Computed values

cadmium tin oxide (CdSn$_5$O$_6$) [Cmm2] by rVV10 → cell volume 435.2 Å³, number of formula units Z 2, volume per atom 18.13 Å³
YLuCl$_2$Br$_4$ [C2] by PET-MAD-S 1.6+D3(BJ) (machine-learned potential) → cell volume (16 atoms) 527.9 Å³
YScO2 [R-3m] by r2SCAN → cell volume (hexagonal axes) 200.5 Å³, number of formula units Z 3
Sc-Ru-Li-Ag compound Sc$_6$Ru$_2$LiAg$_3$ [I4mm] by r2SCAN → cell volume (24 atoms) 449.0 Å³
lanthanum platinum silicide (LaPt$_2$Si$_2$) [P4/nmm] by r2SCAN → cell volume 183.0 Å³, number of atoms in the cell 10
RbPSe$_6$ [Pca2$_1$] by MS2 → cell volume (Z = 4) 960.3 Å³
B2 CaCd by PBEsol → cell volume 53.55 Å³, number of atoms in the cell 2, volume per atom 26.78 Å³
zinc-blende MgSe by WC → cell volume (8 atoms) 209.3 Å³, volume per atom 26.17 Å³
Tl2Ag2SnS4 [Ibam] by r2SCAN → cell volume 916.2 Å³, number of atoms in the cell 36
α-Cr by WC → cell volume 22.43 Å³, number of atoms in the cell 2, volume per atom 11.22 Å³
Ni2B [I4/mcm] by PET-OMat-S (machine-learned potential) → cell volume (Z = 4) 104.8 Å³
Y3ScIn4O12 [Pm] by r2SCAN → cell volume (20 atoms) 254.0 Å³, volume per atom 12.70 Å³
Mg-Co-Zn-Cu compound Mg$_2$CoZn$_2$Cu [C2/m] by HSE06 → cell volume 177.0 Å³, number of atoms in the cell 12
V-Cu compound VCu$_5$ [Cmmm] by HSE06 (remark: not the ground state; doubtful: the cell isn't fully relaxed) → cell volume (Z = 2) 153.5 Å³, volume per atom 12.79 Å³
PdAgO2 [C2/m] by HSE06 → cell volume 222.1 Å³, number of atoms in the cell 16
Ta4Co5Si3 [Amm2] by r2SCAN → cell volume 302.9 Å³, number of atoms in the cell 24